Simulation summary

BaAu2 in P6/mmm, #191 by r2SCAN meta-GGA -> N(EF) with SOC 0.33 per eV per atom
LiLa4CoO8 in Cmmm by r2SCAN+U -> Li-projected mean phonon frequency 427 cm⁻¹, La-projected mean phonon frequency 133 cm⁻¹, Co-projected mean phonon frequency 309 cm⁻¹, O-projected mean phonon frequency 355 cm⁻¹
Mn2PtSb6 in P-31m, #162 by r2SCAN meta-GGA -> plasma frequency 2.46 eV, rms electron group velocity at EF 4.22 ×10⁵ m/s, ρλ 36.0 ×10⁻¹⁶ Ω m², smallest principal plasma frequency 2.34 eV, maximum plasma energy ħω_p 2.69 eV, ρ × λ (best axis) 31.2 ×10⁻¹⁶ Ω m²
Bi3TiNbO9 in P21 by r2SCAN meta-GGA -> r2SCAN high-frequency relative permittivity 6.17
HfAuGa in P-6m2, #187 by r2SCAN meta-GGA (remark: metallic, and in good metals electrons carry most of the heat) -> κe (Wiedemann–Franz, 300 K) 14 W m⁻¹ K⁻¹, bulk/shear modulus ratio 2.06, longitudinal sound velocity 4.20 km s⁻¹, vt 2.28 km s⁻¹, average sound speed v_avg 2.54 km s⁻¹, θ_Debye 288 K, minimum lattice thermal conductivity 0.71 W m⁻¹ K⁻¹
InCrSe3 in Cmc21, #36 by r2SCAN+rVV10 -> ΔEf -0.72 eV atom⁻¹
hexagonal ZnSe, (10-10) biaxial strain, ε∥ = -4.5%, ε⊥ = 0 by r2SCAN+D4 -> strain energy per atom 49.35 meV per atom, avg. in-plane stress (+ = tension) -8.571 GPa
C12H14N4O3 in P-1, #2 by r2SCAN+rVV10 shifted to the HSE06 gap -> long-wavelength limit of the optical refractive index n∞ 1.70, high-frequency relative permittivity 2.90, refractive index at a wavelength of 589 nm 1.74, static electronic birefringence 0.294, birefringence Δn at 589 nm 0.333, νd 28